Calculated properties

Q: What does r2SCAN with hybrid band edges give for the a-GaO1.29N0.14/GaN interface (remark: a learned potential made the glass)?
A: The barrier height for holes going from GaN to GaO1.29N0.14 is 0.87 eV.

Q: What does r2SCAN give for Li4US5 (I4/m)?
A: The conduction-band density-of-states effective mass is 32 mₑ, the CB effective density of states at 300 K is 4.6e+21 cm⁻³, the splitting between the lowest and second-lowest conduction bands is 0.04 eV, the hole eff. mass is 1.7 mₑ, the valence band DOS mass is 6.6 mₑ and the VB effective density of states at 300 K is 4.3e+20 cm⁻³.

Task: estimate the r2SCAN result for Zr4AlGeC2 (P-6m2).
Answer: bulk modulus B 141 GPa

Task: estimate the r2SCAN result for Na2FeBr4 (Cmmm).
Answer: max. Γ phonon freq. (computed cell) 210.3 1/cm and largest local spin magnetic moment μ_spin 3.632 Bohr magnetons

Task: estimate the r2SCAN result for Sr2Ir4ZnGe3 (P-4m2).
Answer: stiffness coefficient c11 209 GPa, stiffness coefficient c12 90.5 GPa, stiffness coefficient c13 110 GPa, stiffness coefficient c33 196 GPa, stiffness coefficient c44 55.7 GPa and stiffness coefficient c66 62.3 GPa

Task: estimate the r2SCAN+rVV10 with HSE06 band edges result for a F interstitial defect in 2H-tungsten(IV) sulfide.
Answer: acceptor ionization energy (0/−1) 0.09 eV and (0/−1) CTL below the CBM 1.48 eV

Task: estimate the r2SCAN+rVV10 with HSE06 band edges result for substitutional Cl on the F site in C32H28F6N8O4Zn (P-1) (Wyckoff site 2i, x = 0.5, y = 1.0, z = 0.66).
Answer: acceptor ionization energy (0/−1) 4.28 eV, (0/−1) CTL below the CBM 0.99 eV and (−1/−2) CTL above the VBM 4.83 eV

Task: estimate the BEEF-vdW result for Cd substituting for Sn in Pd9Ag2Sn (P4/mmm) (1 in 4).
Answer: density of states within about 0.4 eV of the Fermi energy 0.931 states/eV per atom

Task: estimate the r2SCAN+U result for MgTi3V5O16 (P1).
Answer: CBM effective mass 5.20 mₑ

Task: estimate the r2SCAN and r2SCAN+rVV10 result for BaPdTe (P63/mmc).
Answer: total (electronic + ionic) dielectric constant 16.2

Q: What does r2SCAN give for Rh3ZnAl2 (P4/mmm)?
A: The V/N is 13.2 A^3/atom.

Q: What does r2SCAN+U give for Co5Mn3O16 (Cm)?
A: The E above hull is 150 meV per atom and the density is 5.15 g cm⁻³.

Task: estimate the r2SCAN result for Nd3TaO7 (Cmcm) (remark: 4f moments left out).
Answer: magnetic moment 0.00 μB per atom

Q: What does r2SCAN+U+rVV10 give for CaMnSn2Br8 (P2/m)?
A: The heat of formation is -1.25 eV/atom.

Q: What does HSE06 + SOC give for holes in Pb2(BO3)Br (P321)?
A: The thermoelectric power (TEP) at 900 K with doping of 1e+18 per cubic centimetre is 782 uV/K, the thermoelectric power (TEP) at 900 K with doping of 1e+19 per cubic centimetre is 583 uV/K, the thermoelectric power (TEP) at 900 K with doping of 1e+20 per cubic centimetre is 385 uV/K and the thermoelectric power (TEP) at 900 K with doping of 1e+21 per cubic centimetre is 191 uV/K.

Q: What does HSE06 give for a randomly substituted solid solution of CaMo0.25Se0.75O4 (I41/a)?
A: The calculated E_g is 5.34 eV.